Calculated properties

formula  space group  system  method  remark  result
Na5AmTaP4  Cc, No. 9  -  r²SCAN  -  site-projected magnetic moment of Am 6.38 μ_B; site-projected magnetic moment of Ta 0.08 μ_B
ordered Ge0.5Sn0.5TiC  I-4m2, No. 119  -  HSE06  -  V/N 17.0 Å^3/atom
MnCo2ZnN  P4/mmm, No. 123  -  r²SCAN  -  Co–N nearest-neighbor distance 1.88 Å; Mn–N nearest-neighbor distance 1.93 Å; Mn–Zn nearest-neighbor distance 2.66 Å
Fe5Ir(101) slab  P4/mmm, No. 123  10.7 Å thick film  r²SCAN  -  E_vac − EF 4.10 eV
Hf2NbTl  Cmcm, No. 63  -  GGA-PBEsol  -  ΔHf -0.01 eV/atom
BaFeAsO  P4/nmm, No. 129  -  r²SCAN  -  density 5.23 g/cc
amorphous 50Bi2O3–50La2O3 (mol%)  -  -  r2SCAN+rVV10  a learned potential made the glass; this method failed its lab check; its conductivities tend to be low  thermal conductivity (Allen-Feldman, 600 K) 0.603 W m⁻¹ K⁻¹
Li4SeO5  C2/c, No. 15  Cu_{Li} defect, Wyck. 8f, x/a = 0.11, y/b = 0.17, z/c = 0.44  r2SCAN with HSE06 band edges  -  ZPL position for hole capture by a center of charge 0 2.51 eV; Franck–Condon shift for hole capture at charge 0 0.89 eV; mean energy of the phonons coupled to hole capture by a centre of charge 0 65 meV; lower bound to the Huang-Rhys S factor for hole capture at a centre in charge state 0 13.7; classical barrier for nonradiative hole capture in charge state 0 0.73 eV; luminescence peak if a centre of charge 0 captures a hole radiatively 1.62 eV